First-principles data

formula	space group	theory	result
Ge₂Si	Imma	GFN1-xTB (tight binding)	unit cell volume (Z = 4) 281.7 Å³; volume per atom 23.47 Å³
SrPtGe3	I4mm	SOGGA	unit cell volume 199.6 Å³; number of formula units Z 2
Hf₅C₄N	C2/m	DFT (PBEsol)	unit cell volume (Z = 2) 241.6 Å³; volume per atom 12.08 Å³
BaAu₂F₈	I422	DFT (r2SCAN)	unit cell volume (Z = 2) 404.4 Å³
Ba₂LaNbO₆	C2/m	SevenNet-0+D3(BJ) (machine-learned potential)	unit cell volume (20 atoms) 327.2 Å³
Ni₂Al	Pnma	SG4	unit cell volume (12 atoms) 134.6 Å³; volume per atom 11.22 Å³
LiAgGa₂	Fm3̄m	DFT (r2SCAN)	unit cell volume 257.6 Å³; number of atoms in the cell 16
InScPt₂Ga₂	P3̄m1	DFT (r2SCAN)	unit cell volume 104.3 Å³; number of formula units Z 1